DFT (r2SCAN) gives orthorhombic ZrSi$_2$ (space group Cmcm) a unit cell volume (12 atoms) of 201.0 Å³.
DFT (r2SCAN) predicts that LaLuTa2N4O2 (space group Fmm2) has a unit-cell volume (40 atoms) of 504.2 Å³.
DFT-PBEsol gives orthorhombic TaTi$_3$Zn$_2$Si$_2$ (space group Fmm2) a unit cell volume (32 atoms) of 466.9 Å³.
BLYP predicts that Li3VO4 (space group Pmn21) has a cell volume V (16 atoms) of 181.6 Å³.
DFT-PBE predicts that monoclinic Ca$_2$MnP$_2$ (space group Cm) has a cell volume V of 1097 Å³ and a number of atoms in the cell of 50.
DFT-PBEsol predicts that orthorhombic IrMn (space group Cmmm) (remark: not the ground state) has a volume of the unit cell of 54.22 Å³ and a number of formula units Z of 2.
DFT (r2SCAN) gives orthorhombic NbPtAl$_2$ (space group Cmmm) a unit-cell volume of 124.2 Å³, a number of formula units Z of 2 and a volume per atom of 15.53 Å³.
PET-MAD-S 1.6 (machine-learned potential) predicts that B1 ThAs has a cell volume V (Z = 4) of 217.9 Å³ and a volume per atom of 27.24 Å³.
optB86b-vdW gives trigonal Sn$_2$S$_3$ (space group P-3m1) a unit cell volume of 116.7 Å³, a number of atoms in the cell of 5 and a volume per atom of 23.34 Å³.
r2SCAN+D3(BJ) predicts that BiNbC2 (space group P63mc) has a unit cell volume (Z = 2) of 152.7 Å³ and a volume per atom of 19.09 Å³.
DFT (r2SCAN) gives tetragonal LiHoO$_2$ (space group I4$_1$/amd) a unit-cell volume of 200.3 Å³ and a number of formula units Z of 4.
DFT (r2SCAN) gives trigonal Mg$_2$ZnAs$_2$ (space group P3m1) a volume of the conventional unit cell (Z = 1) of 100.1 Å³ and a volume per atom of 20.01 Å³.